DFT results

| Compound | Symmetry | Case | Functional | Remark | Result |
|---|---|---|---|---|---|
| CaZn2(O2)(PO4)2 | No. 60 | - | r²SCAN | - | spacing between the uppermost valence band and the next one of like spin 0.00 eV |
| MoW3O12 | No. 6 | +0.8% biaxial strain in the (001) plane | rev-vdW-DF2 | - | calculated E_g^dir 1.140 eV |
| KTl2NbO4 | No. 31 | - | r2SCAN+rVV10 | - | conduction-band effective mass along a 0.57 m_e; electron effective mass along c 0.76 m_e; m_e*[010] 1.2 m_e |
| MgSbAsO6 | No. 163 | - | r²SCAN | - | wavenumber of the most intense infrared band 539 cm^-1; infrared intensity I_IR of the strongest IR-active phonon 2547 km/mol; total infrared intensity 5974 km/mol; highest longitudinal-optic (LO) polar mode frequency 755 cm^-1 |
| WNi3Pd2 | Cmmm | - | r²SCAN | - | W 5d electron count per atom (filled states) 4.9; DOS-weighted average of E − E_F over occupied W 5d states -3.74 eV; Ni 3d electron count per atom (filled states) 8.8; DOS-weighted average of E − E_F over occupied Ni 3d states -1.99 eV; Pd 4d electron count per atom (filled states) 9.2; DOS-weighted average of E − E_F over occupied Pd 4d states -3.72 eV |
| Y4RhSn8 | No. 25 | - | r²SCAN | - | B_0 68 GPa |
| ZrZn2In | P4/mmm | - | r²SCAN | - | Im ε_inter at ħω = 0.5 eV 19; Im ε_inter at ħω = 0.75 eV 20; Im ε_inter at ħω = 1 eV 20; Im ε_inter at ħω = 1.25 eV 19; Im ε_inter at ħω = 1.5 eV 15; Im ε_inter at ħω = 2 eV 14 |
| Ca6Bi2AsP | No. 14 | La at the Ca position, site 4e at 0.25 0.69 0.05 | r2SCAN+rVV10 with HSE06 band edges | further charges may be stable | unpaired electron number in the q = +1 state 0.00; unpaired electron number in the q = 0 state 1 |
| Ni5AlSi | No. 123 | - | r²SCAN | - | mean Bader charge on nickel atoms -0.53 e; mean Bader charge on aluminum atoms 2.01 e; mean Bader charge on silicon atoms 0.64 e |
| Cu2InAlSe4 | I-4 | - | r²SCAN | - | phonon cutoff frequency 358 cm^-1; zone-center wavenumber ν_LO of the highest longitudinal mode 358 cm^-1; centroid of the phonon DOS 160 cm^-1; Debye temperature from the mean phonon frequency 308 K; largest phonon DOS gap 103 cm^-1; E_ZPE 29.8 meV atom⁻¹ |
| SrCuSF | P4/nmm | La on Sr's site, in the growth that favours it most | r2SCAN with HSE06 band edges | further charges may be stable | defect formation energy with E_F halfway between the VBM and CBM 0.94 eV |
| MgZn4Te5 | No. 119 | - | r²SCAN | - | m_e* 0.13 m_e |
| SrSm2Al2O7 | I4/mmm | electrons | HSE | - | Seebeck coefficient (1e+18 cm⁻³ doping, 900 K) -569 μV/K; Seebeck coefficient (1e+19 cm⁻³ doping, 900 K) -372 μV/K; Seebeck coefficient (1e+20 cm⁻³ doping, 900 K) -186 μV/K; Seebeck coefficient (1e+21 cm⁻³ doping, 900 K) -54 μV/K |
| NiPtAu2 | No. 99 | - | r²SCAN | - | average volume per atom 15 Å³/atom |
| C20H44N4NiO4P2S4 | No. 2 | - | r2SCAN+rVV10 | - | shortest N–Ni bond length 1.90 Å; shortest P–S bond length 1.94 Å |
| TlHg2PdBr8 | No. 2 | - | r2SCAN+rVV10 | - | E_above_hull 90 meV atom⁻¹; crystal binding energy relative to isolated atoms 2.15 eV atom⁻¹; D_calc 5.93 g/cc; spin-orbit-corrected formation energy per atom -0.463 eV atom⁻¹ |
| chalcopyrite MgGeAs2(100) with a trigonal Ta2C(01-11) overlayer | - | - | r2SCAN+rVV10 | - | minimum interfacial distance 2.15 Å; interface dipole (ID) 0.310 eV |
| melt-quenched amorphous Hf0.67Sc0.28Al0.05O0.734N0.734 | - | - | r2SCAN+rVV10 | a learned potential made the glass | optical dielectric constant 5.82; static relative permittivity 24.0 |
| o-HfO2 | No. 29 | complex formed by Si at the Hf position and N at the O position | PBE0 | some electrons of N_O–Si_Hf(-2) may be the host's own; some electrons of N_O–Si_Hf(-3) may be the host's own | (2-/3-) thermodynamic transition level above the valence band edge 5.82 eV |
| Ti3Fe20B6 | No. 225 | - | r²SCAN | - | E_form -0.2 eV atom⁻¹ |
| PdS2 | No. 12 | holes | HSE06 + SOC | - | Seebeck coefficient (1e+18 cm⁻³ doping, 300 K) 499 μV/K; Seebeck coefficient (1e+19 cm⁻³ doping, 300 K) 304 μV/K; Seebeck coefficient (1e+20 cm⁻³ doping, 300 K) 130 μV/K; Seebeck coefficient (1e+21 cm⁻³ doping, 300 K) 36 μV/K |
| cubic Si(110) with a monoclinic Bi2In4S9(001) overlayer, coincidence cell 2 | - | - | r2SCAN+rVV10 | - | work of separation (WoS) 1.67 J m-2; minimum interfacial distance 2.13 Å; interface dipole (ID) -0.134 eV |
| Li3AuHg2In3 | P-62m | - | r²SCAN | - | Im ε_inter at ħω = 3 eV 13; Im ε_inter at ħω = 5 eV 3.0 |
| double perovskite Sr2YRuO6 | - | - | r²SCAN | - | average on-site IFC (Sr) 98 N/m; average on-site IFC (Y) 260 N/m; average on-site IFC (Ru) 560 N/m; average on-site IFC (O) 173 N/m |